formula & method & remark & vibrational entropy S$_{vib}$ at 300 K [k_B per atom] & zero-point energy per atom [meV/atom] \\
\hline
amorphous Sb$_{43}$Ge$_{26}$Te$_{31}$ & r2SCAN+rVV10 & a learned potential made the glass & 5.58 & 20.3 \\
amorphous W$_{77}$N$_{18}$Si$_5$ & r²SCAN & a learned potential made the glass; some cells are partly ordered & 3.79 & 40.4 \\
amorphous Si$_{0.95}$B$_{0.05}$O$_{0.067}$N$_{1.272}$ & r2SCAN+rVV10 & a learned potential made the glass & 1.182 & 113 \\
amorphous Si67La20Al13 oxide & r2SCAN+rVV10 & a learned potential made the glass & 1.97 & 93.4 \\
amorphous Si$_9$B$_{58}$H$_{33}$ (mass density 1.526 g cm⁻³) & r2SCAN+rVV10 & a learned potential made the glass & 0.916 & 160 \\
amorphous Co60Ti19B14Si7 & r²SCAN & a learned potential made the glass & 3.03 & 47.6 \\
amorphous 57.1ZrO$_2$-19Al$_2$O$_3$-23.8HfO$_2$ (mol%) & r2SCAN+rVV10 & a learned potential made the glass & 2.09 & 74.5 \\
amorphous Sb$_{11}$Te$_{59}$Se$_{30}$ & r2SCAN+rVV10 & a learned potential made the glass & 5.98 & 18.1 \\
amorphous 41.8Al$_2$O$_3$-58.2ZrO$_2$ (mol%) & r2SCAN+rVV10 & a learned potential made the glass & 1.86 & 80.8 \\
amorphous 61In$_2$O$_3$·39Ga$_2$O$_3$ & r2SCAN+rVV10 & a learned potential made the glass & 2.56 & 64.1 \\
amorphous As32Se39Te29 & r2SCAN+rVV10 & a learned potential made the glass & 5.41 & 23.0 \\
amorphous Si75Mg25 oxide & r2SCAN+rVV10 & a learned potential made the glass & 1.74 & 98.5 \\